With r2SCAN+rVV10, we obtain for the rubidium potassium sodium chloride RbKNaCl$_3$ (space group P2$_1$/m, #11) a density of states effective mass for electrons of 0.44 mₑ, a N$_c$ at 300 K of 7.4e+18 per cm³, an energy of the next conduction band above the lowest one of 1.00 eV, a hole mass of 2.1 mₑ, a m$_h$* (DOS) of 6.3 mₑ and a N$_v$ at 300 K of 4e+20 per cm³.
With r2SCAN, we obtain for the magnesium scandium sulfide MgSc$_2$S$_4$ (space group Pnma, #62) a density of states effective mass for electrons of 1.6 mₑ, a N$_c$ at 300 K of 5e+19 per cm³, an energy of the next conduction band above the lowest one of 0.00 eV, a hole mass of 0.60 mₑ, a m$_h$* (DOS) of 0.65 mₑ and a N$_v$ at 300 K of 1.3e+19 per cm³.
Calculations on CPONCl2 (space group P21/c) with r2SCAN+rVV10 yield a density of states effective mass for electrons of 4.5 mₑ, a N$_c$ at 300 K of 2.4e+20 per cm³, an energy of the next conduction band above the lowest one of 0.09 eV, a hole mass of 2.5 mₑ, a m$_h$* (DOS) of 2.8 mₑ and a N$_v$ at 300 K of 1.2e+20 per cm³.
Calculations on stannite-type CuZn$_2$InS$_4$ with r2SCAN yield a density of states effective mass for electrons of 0.17 mₑ, a N$_c$ at 300 K of 1.8e+18 per cm³, an energy of the next conduction band above the lowest one of 1.50 eV, a hole mass of 1.1 mₑ, a m$_h$* (DOS) of 2.3 mₑ and a N$_v$ at 300 K of 8.7e+19 per cm³.
Calculations on the rubidium sodium indium bromide RbNaIn$_2$Br$_6$ (space group R3, #146) with r2SCAN+rVV10 yield a density of states effective mass for electrons of 1.3 mₑ, a N$_c$ at 300 K of 3.6e+19 per cm³, an energy of the next conduction band above the lowest one of 2.23 eV, a hole mass of 1.7 mₑ, a m$_h$* (DOS) of 6.4 mₑ and a N$_v$ at 300 K of 4.1e+20 per cm³.
Calculations on the potassium sodium neptunium bromide KNaNp$_2$Br$_8$ (space group P-1, #2) with r2SCAN+rVV10 yield a density of states effective mass for electrons of 11 mₑ, a N$_c$ at 300 K of 9.2e+20 per cm³, a spacing of the two lowest conduction bands in the spin channel of the CBM of 0.00 eV, a ΔE from CBM to opposite-spin CBM of 0.83 eV, a hole mass of 5.1 mₑ and a m$_h$* (DOS) of 3.7 mₑ.
Calculations on MgMo$_2$O$_2$(PO$_4$)$_2$ (space group P1, #1) with r2SCAN+U yield a density of states effective mass for electrons of 7.8 mₑ, a N$_c$ at 300 K of 5.4e+20 per cm³, a spacing of the two lowest conduction bands in the spin channel of the CBM of 0.20 eV, a hole mass of 0.89 mₑ, a m$_h$* (DOS) of 5.0 mₑ and a N$_v$ at 300 K of 2.8e+20 per cm³.
Calculations on the yttrium cadmium fluoride Y$_2$CdF$_8$ (space group C2/m, #12) with r2SCAN yield a density of states effective mass for electrons of 0.81 mₑ, a N$_c$ at 300 K of 1.8e+19 per cm³, an energy of the next conduction band above the lowest one of 2.50 eV, a hole mass of 10 mₑ, a m$_h$* (DOS) of 12 mₑ and a N$_v$ at 300 K of 1e+21 per cm³.
Calculations on K$_2$HoWO$_4$(PO$_4$) (space group Ibca, #73) with r2SCAN yield a density of states effective mass for electrons of 4.1 mₑ, a N$_c$ at 300 K of 2.1e+20 per cm³, an energy of the next conduction band above the lowest one of 0.00 eV, a hole mass of 4.1 mₑ, a m$_h$* (DOS) of 5.1 mₑ and a N$_v$ at 300 K of 2.9e+20 per cm³.
Calculations on the barium gallium iridium oxide Ba$_{20}$Ga$_5$Ir$_7$O$_{44}$ (space group Pm, #6) with r2SCAN yield a density of states effective mass for electrons of 9.3 mₑ, a N$_c$ at 300 K of 7.2e+20 per cm³, a spacing of the two lowest conduction bands in the spin channel of the CBM of 0.01 eV, a hole mass of 6.2 mₑ, a m$_h$* (DOS) of 4.9 mₑ and a N$_v$ at 300 K of 2.7e+20 per cm³.
With r2SCAN+rVV10, we obtain for the gold aluminum selenide AuAlSe$_2$ (space group P4$_2$/m, #84) a density of states effective mass for electrons of 1.6 mₑ, a N$_c$ at 300 K of 5.2e+19 per cm³, an energy of the next conduction band above the lowest one of 0.04 eV, a hole mass of 0.71 mₑ, a m$_h$* (DOS) of 1.3 mₑ and a N$_v$ at 300 K of 3.5e+19 per cm³.
With r2SCAN, we obtain for BaSi$_6$ON$_8$ (space group Imm2, #44) a density of states effective mass for electrons of 1.9 mₑ, a N$_c$ at 300 K of 6.7e+19 per cm³, an energy of the next conduction band above the lowest one of 0.61 eV, a hole mass of 2.5 mₑ, a m$_h$* (DOS) of 3.0 mₑ and a N$_v$ at 300 K of 1.3e+20 per cm³.
With r2SCAN, we obtain for BaY6Si3B6O24F2 (space group P3m1) a density of states effective mass for electrons of 1.0 mₑ, a N$_c$ at 300 K of 2.6e+19 per cm³, an energy of the next conduction band above the lowest one of 0.29 eV, a hole mass of 15 mₑ, a m$_h$* (DOS) of 24 mₑ and a N$_v$ at 300 K of 3e+21 per cm³.
With r2SCAN+rVV10, we obtain for the rubidium thallium gallium chloride RbTlGa$_2$Cl$_8$ (space group R-3, #148) a density of states effective mass for electrons of 1.1 mₑ, a N$_c$ at 300 K of 2.8e+19 per cm³, an energy of the next conduction band above the lowest one of 0.26 eV, a hole mass of 8.1 mₑ, a m$_h$* (DOS) of 13 mₑ and a N$_v$ at 300 K of 1.2e+21 per cm³.
Calculations on the strontium gallium arsenide SrGa$_2$As$_2$ (space group P2/m, #10) with r2SCAN yield a density of states effective mass for electrons of 0.16 mₑ, a N$_c$ at 300 K of 1.6e+18 per cm³, an energy of the next conduction band above the lowest one of 0.17 eV, a hole mass of 0.39 mₑ, a m$_h$* (DOS) of 0.52 mₑ and a N$_v$ at 300 K of 9.4e+18 per cm³.
With r2SCAN+rVV10, we obtain for Eu$_2$GeI$_6$ (space group P-31m, #162) a density of states effective mass for electrons of 4.6 mₑ, a N$_c$ at 300 K of 2.4e+20 per cm³, a spacing of the two lowest conduction bands in the spin channel of the CBM of 0.00 eV, a ΔE from CBM to opposite-spin CBM of 0.02 eV, a m$_h$* (DOS) of 25 mₑ and a N$_v$ at 300 K of 3.1e+21 per cm³.
Calculations on the zinc manganese sulfide ZnMnS$_2$ (space group P3m1, #156) with r2SCAN yield a density of states effective mass for electrons of 4.7 mₑ, a N$_c$ at 300 K of 2.5e+20 per cm³, a spacing of the two lowest conduction bands in the spin channel of the CBM of 0.02 eV, a hole mass of 3.2 mₑ, a m$_h$* (DOS) of 3.9 mₑ and a N$_v$ at 300 K of 1.9e+20 per cm³.
Calculations on orthorhombic RbSr2USe5 (space group Immm) with r2SCAN+rVV10 yield a density of states effective mass for electrons of 8.2 mₑ, a N$_c$ at 300 K of 5.9e+20 per cm³, a spacing of the two lowest conduction bands in the spin channel of the CBM of 0.00 eV, a hole mass of 1.0 mₑ, a m$_h$* (DOS) of 2.8 mₑ and a N$_v$ at 300 K of 1.2e+20 per cm³.
With r2SCAN+rVV10, we obtain for the cesium yttrium scandium selenide Cs$_3$Y$_2$ScSe$_6$ (space group C2/m, #12) a density of states effective mass for electrons of 1.3 mₑ, a N$_c$ at 300 K of 3.7e+19 per cm³, an energy of the next conduction band above the lowest one of 0.37 eV, a hole mass of 0.76 mₑ, a m$_h$* (DOS) of 1.4 mₑ and a N$_v$ at 300 K of 4.3e+19 per cm³.
With r2SCAN, we obtain for monoclinic Na2CeCu2Se4 (space group C2/m) a density of states effective mass for electrons of 30 mₑ, a N$_c$ at 300 K of 4.1e+21 per cm³, an energy of the next conduction band above the lowest one of 0.00 eV, a hole mass of 1.1 mₑ, a m$_h$* (DOS) of 3.4 mₑ and a N$_v$ at 300 K of 1.6e+20 per cm³.
With r2SCAN+rVV10, we obtain for C$_{16}$H$_{13}$N$_3$ (space group P-1, #2) a density of states effective mass for electrons of 10 mₑ, a N$_c$ at 300 K of 8.5e+20 per cm³, an energy of the next conduction band above the lowest one of 0.00 eV, a hole mass of 25 mₑ, a m$_h$* (DOS) of 17 mₑ and a N$_v$ at 300 K of 1.7e+21 per cm³.
With r2SCAN, we obtain for NaH3As2O7 (space group C2/m) a density of states effective mass for electrons of 0.54 mₑ, a N$_c$ at 300 K of 9.9e+18 per cm³, an energy of the next conduction band above the lowest one of 1.56 eV, a hole mass of 6.0 mₑ, a m$_h$* (DOS) of 5.8 mₑ and a N$_v$ at 300 K of 3.5e+20 per cm³.
Calculations on the beryllium sulfide BeS (space group P6$_3$mc, #186) with r2SCAN yield a density of states effective mass for electrons of 1.1 mₑ, a N$_c$ at 300 K of 2.9e+19 per cm³, an energy of the next conduction band above the lowest one of 0.00 eV, a hole mass of 1.2 mₑ, a m$_h$* (DOS) of 1.9 mₑ and a N$_v$ at 300 K of 6.8e+19 per cm³.
Calculations on the lithium barium gallium oxide LiBa$_2$GaO$_4$ (space group P2$_1$/m, #11) with r2SCAN yield a density of states effective mass for electrons of 0.96 mₑ, a N$_c$ at 300 K of 2.4e+19 per cm³, an energy of the next conduction band above the lowest one of 0.59 eV, a hole mass of 2.5 mₑ, a m$_h$* (DOS) of 5.1 mₑ and a N$_v$ at 300 K of 2.9e+20 per cm³.
Calculations on CsK$_2$B$_4$PO$_{10}$ (space group P-1, #2) with r2SCAN yield a density of states effective mass for electrons of 0.56 mₑ, a N$_c$ at 300 K of 1.1e+19 per cm³, an energy of the next conduction band above the lowest one of 0.88 eV, a hole mass of 38 mₑ, a m$_h$* (DOS) of 18 mₑ and a N$_v$ at 300 K of 2e+21 per cm³.
With r2SCAN+U, we obtain for SrNiPuO6 (space group C2/c) a density of states effective mass for electrons of 13 mₑ, a N$_c$ at 300 K of 1.2e+21 per cm³, a spacing of the two lowest conduction bands in the spin channel of the CBM of 0.00 eV, a hole mass of 25 mₑ, a m$_h$* (DOS) of 12 mₑ and a N$_v$ at 300 K of 1.1e+21 per cm³.
Calculations on C$_{26}$H$_{22}$N$_4$O$_2$ (space group P-1, #2) with r2SCAN+rVV10 yield a density of states effective mass for electrons of 7.5 mₑ, a N$_c$ at 300 K of 5.2e+20 per cm³, an energy of the next conduction band above the lowest one of 0.00 eV, a m$_h$* (DOS) of 22 mₑ, a N$_v$ at 300 K of 2.6e+21 per cm³ and an energy spacing of the two uppermost valence bands of 1.49 eV.
With r2SCAN, we obtain for SbPO4 (space group Cmcm) a density of states effective mass for electrons of 2.9 mₑ, a N$_c$ at 300 K of 1.2e+20 per cm³, an energy of the next conduction band above the lowest one of 0.00 eV, a hole mass of 0.73 mₑ, a m$_h$* (DOS) of 4.5 mₑ and a N$_v$ at 300 K of 2.4e+20 per cm³.
With r2SCAN, we obtain for the copper chromium sulfide CuCrS$_2$ (space group R3m, #160) a density of states effective mass for electrons of 8.8 mₑ, a N$_c$ at 300 K of 6.5e+20 per cm³, a spacing of the two lowest conduction bands in the spin channel of the CBM of 0.50 eV, a hole mass of 1.3 mₑ, a m$_h$* (DOS) of 1.8 mₑ and a N$_v$ at 300 K of 6e+19 per cm³.
Calculations on vacancy-ordered double perovskite Cs$_2$ZrCl$_6$ with r2SCAN+rVV10 yield a density of states effective mass for electrons of 8.6 mₑ, a N$_c$ at 300 K of 6.3e+20 per cm³, an energy of the next conduction band above the lowest one of 0.00 eV, a hole mass of 2.4 mₑ, a m$_h$* (DOS) of 8.8 mₑ and a N$_v$ at 300 K of 6.6e+20 per cm³.
Calculations on the potassium gadolinium molybdenum oxide KGdMo$_2$O$_8$ (space group P-1, #2) with r2SCAN yield a density of states effective mass for electrons of 13 mₑ, a N$_c$ at 300 K of 1.2e+21 per cm³, a spacing of the two lowest conduction bands in the spin channel of the CBM of 0.01 eV, a hole mass of 10 mₑ, a m$_h$* (DOS) of 13 mₑ and a N$_v$ at 300 K of 1.1e+21 per cm³.
Calculations on the calcium cerium nitride Ca$_4$CeN$_4$ (space group C2/m, #12) with r2SCAN yield a density of states effective mass for electrons of 0.51 mₑ, a N$_c$ at 300 K of 9e+18 per cm³, an energy of the next conduction band above the lowest one of 0.95 eV, a hole mass of 1.6 mₑ, a m$_h$* (DOS) of 2.3 mₑ and a N$_v$ at 300 K of 8.5e+19 per cm³.